Calculated properties

compound	symmetry	case	functional	remark	result
MgCrO4	Cmcm	at 300 K	r2SCAN	-	median heat-carrier MFP 23 nm; median phonon group velocity (heat-carrying modes) 3.3 km/s; median relaxation time τ of the heat carriers 7.2 ps
MoTiN	P4/nmm	-	PBEsol	-	electronic density of states near the Fermi level (within about 0.2 eV) 0.617 states/eV per atom; G_Hill 127.5 GPa; E_VRH 329.4 GPa; elastic stiffness c11 439.5 GPa; elastic stiffness c12 119.8 GPa; elastic stiffness c13 199.6 GPa
Ni2Cu13	P-1	-	r2SCAN	-	Ni 3d electron count per atom (filled states) 9.0; nickel 3d band centre (filled states only, Fermi level at zero) -1.46 eV; Cu 3d electron count per atom (filled states) 9.8; copper 3d band centre (filled states only, Fermi level at zero) -3.04 eV
VMg6CaO8	P4/mmm	neutral vacant Mg site (site 3 of 3), 32-atom supercell, referenced to the pure elements	HSE06	-	formation energy E_f 3.26 eV
chalcopyrite CuBSe2	I-42d	(101) surface, ending in Cu over Se, from the bulk band edges	HSE06	-	valence band maximum below the vacuum level 5.15 eV
Lu4Hf3O12	P-1	-	r2SCAN+rVV10	-	D_calc 10.03 g/cc; energy above the lowest-energy combination of other phases -14 meV per atom; energy of cohesion 7.73 eV atom⁻¹
ZnCdMg2Se4	I-42m	substitutional Li on the Cd site	r2SCAN+rVV10 with HSE06 band edges	further charges may be stable	number of unpaired spins in charge state 0 1; number of unpaired spins in charge state -1 0.00
PtRuFeTa	Pmmm	-	r2SCAN	-	EFG Vzz (Fe) 6.91 ×10²¹ V/m²; iron electric field gradient (EFG) asymmetry parameter 0.46
In4GeS4	Pa-3	-	r2SCAN	-	directionally averaged linear thermal expansion coefficient αL at 1000 K 7.5 10⁻⁶/K; directionally averaged linear thermal expansion coefficient αL at 1300 K 7.5 10⁻⁶/K
luzonite-type GaIn3As4	P-43m	-	HSE06	-	high-frequency dielectric constant 11.7; RI 3.42; n_max − n_min 0.000; reflectivity below the band gap 0.299; high-frequency polarizability α∞ 39.7 Å³ per formula unit
LiAuMn	I4mm	-	PBEsol	-	lowest zone-center optical phonon frequency (negative if imaginary) 163.3 cm^-1
GaRuNiSc	F-43m	-	r2SCAN	-	K0 167 GPa
γ0-lithium magnesium orthosilicate	-	300 K	r2SCAN	-	3rd-order/2nd-order force ratio in percent for thermal displacements with classical statistics 15; four-phonon percentage of the total scattering rate of heat-carrying phonons 5; wave-like tunneling share of κL in percent 6
Sn3Ti5	P6_3/mcm	substitutional Mn on the Ti site (15-fold site), 1/20 substitution	HSE03	-	electronic density of states near the Fermi level (within about 0.4 eV) 0.568 states/eV per atom; spin polarization near EF 1.95 %; total magnetization of the cell 4.591 μB; maximum local spin moment 4.365 μB
Tl2LaBr5	Pnma	-	HSE06	-	calculated Eg (direct) 3.86 eV
Au2ScLuO6	P2/m	-	PBEsol	without LO-TO splitting	highest phonon wavenumber at q = 0 (without LO–TO splitting) 762 cm^-1
PtCs2C2	P-3m1	n-type conduction	r2SCAN + SOC	The undoped crystal's own electrons and holes change the coefficient by 10 μV/K or more up to 10¹⁸ per cm³ at 900 K, and the second set's often at heavier doping and lower temperature too. Those values hang on the gap, and on giving electrons and holes the same relaxation time. r2SCAN usually makes a gap too narrow. HSE06 gives these bands a gap of 1.53 eV	S at carrier concentration 1e+18 cm⁻³ and T = 300 K -417 uV/K; S at carrier concentration 1e+19 cm⁻³ and T = 300 K -226 uV/K; S at carrier concentration 1e+20 cm⁻³ and T = 300 K -87 uV/K; S at carrier concentration 1e+21 cm⁻³ and T = 300 K -53 uV/K
amorphous Si0.64Mg0.36O0.46N0.79	-	-	r2SCAN+rVV10	a learned potential made the glass; this method failed its lab check; its conductivities tend to be low	Allen-Feldman thermal conductivity at 600 K 1.48 W m⁻¹ K⁻¹
AlIn7Sb8	Amm2	uniaxial [010] strain of -1%	r2SCAN	-	cell volume per atom 34.2 Å³ per atom
Pd2Rh3Fe4	C2/m	-	r2SCAN	-	saturation magnetic polarisation Js 1.54 T; P(EF) -63 %
PuP2H8Cl6	Fm-3m	-	r2SCAN+rVV10	-	ΔEf -0.86 eV atom⁻¹
PuLiRb2Cl6	Fm-3m	-	r2SCAN+U	-	energy above the hull (EAH) 32 meV per atom; D_calc 3.64 g/cc
Cu2RhMn	P4/mmm	-	r2SCAN	-	unscreened Drude plasma energy 4.68 eV; smallest principal Drude plasma energy ħω_p 3.88 eV; quasi-static Q_LSPR (−ε1/ε2) at 633 nm 0.08; solar absorptance at zero transmittance 37 %; visible light transmittance of a 10 nm film 16 %; width of the hyperbolic region 0.00 eV
Zn4CdTe5	P3m1	300 K	r2SCAN+rVV10	-	3rd-order/2nd-order force ratio in percent for thermal displacements with classical statistics 23; four-phonon percentage of the total scattering rate of heat-carrying phonons 24; wave-like tunneling share of κL in percent 3